Computed values

Calculations on Au4AgSn (space group C2/m) with SevenNet-0 (machine-learned potential) yield a shear modulus (Hill average) of 6.06 GPa, a Young's modulus (Hill average) of 17.79 GPa, a Poisson's ratio (Hill average) of 0.469, a longitudinal speed of sound in a polycrystal of 2.646 km/s, a transverse speed of sound in a polycrystal of 0.642 km/s and an elastic Debye temperature of 81.66 K.
Calculations on zirconium nickel antimonide (Zr2Ni2Sb) (space group P4/mbm) with MACE-MPA-0 (machine-learned potential) yield a volume of 17.3 Å³ per atom.
With r2SCAN, we obtain for hafnium molybdenum carbide (Hf4MoC5) (space group C2/m) a bulk modulus of 265 GPa.
Calculations on YSc3Pd4 intermetallic (space group P4/mmm) with MS-B86bl yield a density of states within about 0.2 eV of the Fermi level of 0.604 states/eV per atom.
Calculations on Ca3Ni7C2 (space group R-3m) with r2SCAN yield a plasma frequency of 2.01 eV, a rms Fermi velocity of 2.52 ×10⁵ m/s, a resistivity times mean free path of 34.6 ×10⁻¹⁶ Ω m², a lowest plasma frequency of 2.01 eV, a highest plasma frequency of 2.02 eV and a resistivity times mean free path along best axis of 33.9 ×10⁻¹⁶ Ω m².
Calculations on calcium tin oxide (Ca6Sn2O) (space group P-3m1) with r2SCAN yield a formation energy of -1.20 eV per atom.
With r2SCAN, we obtain for La5Au2Bi intermetallic (space group I4/mcm) an elastic constant (C11) of 68.8 GPa, an elastic constant (C12) of 37.9 GPa, an elastic constant (C13) of 43.5 GPa, an elastic constant (C33) of 59.6 GPa, an elastic constant (C44) of 21.8 GPa and an elastic constant (C66) of 17.2 GPa.
Calculations on yttrium ruthenate (space group Fd-3m) (u: 5.2, double counting: following, bands: pbesol, kelvin: 600) with PBEsol+DMFT at 600 K with U = 5.2 eV yield a magnetic ions' share of the states at the poorer edge of the gap by DMFT, taken as 0 if there is no gap or a wide band sets it of 0.00 %.
With r2SCAN with HSE06 band edges, we obtain for Er on Zn's site in ZnSn2O5 (space group Cmcm) (in the growth that favours it most) a formation energy with Fermi level in mid gap of -0.84 eV.
With HSE03, we obtain for MnPtNi2 intermetallic (space group C2/m) a density of states within about 0.4 eV of the Fermi level of 0.380 states/eV per atom, a spin polarisation near the Fermi level of -36.10 % and a largest spin moment on one atom of 4.214 μB.
With r2SCAN, we obtain for hafnium manganese iron silicide (Hf2Mn2Fe2Si5) (space group Ibam) a density of 7.99 g/cm³, an energy above competing phases of 40 meV/atom, a cohesive energy of 5.21 eV/atom and a states at Fermi level of 0.37 per eV per atom.
With r2SCAN, we obtain for B2 TlTm an elastic constant (C11) of 73.5 GPa, an elastic constant (C12) of 57.9 GPa and an elastic constant (C44) of 33.3 GPa.
With r2SCAN, we obtain for YNi3Al2 (space group P6/mmm) a width of hyperbolic range of 0.00 eV and a mean interband ε2 from 800 to 2500 nm of 39.
With PET-OMat-S (machine-learned potential), we obtain for AlGa2PAs2 (space group P3m1) a lowest optical phonon at the zone centre (negative if imaginary) of 53.85 cm⁻¹, a mean lattice thermal conductivity at 300 K of 28.76 W/(m K), a lattice thermal conductivity across the c axis at 300 K of 31.64 W/(m K), a lattice thermal conductivity along the c axis at 300 K of 23.01 W/(m K) and a mean lattice thermal conductivity at 300 K with a single isotope of each element of 29.20 W/(m K).
Calculations on Zr-P amorphous alloy (23 at.% P, balance Zr) with r2SCAN (remark: a learned potential made the glass) yield a harmonic heat capacity (100 K) of 0.200 J/(g K), a harmonic heat capacity (150 K) of 0.252 J/(g K), a harmonic heat capacity (200 K) of 0.278 J/(g K), a harmonic heat capacity (250 K) of 0.293 J/(g K), a harmonic heat capacity (300 K) of 0.301 J/(g K) and a harmonic heat capacity (400 K) of 0.310 J/(g K).
Calculations on the (311) surface of magnesium molybdenum oxide (MgMo2O4) (space group Fd-3m) with r2SCAN+U (remark: may be polar) yield a surface energy of 1.79 J/m².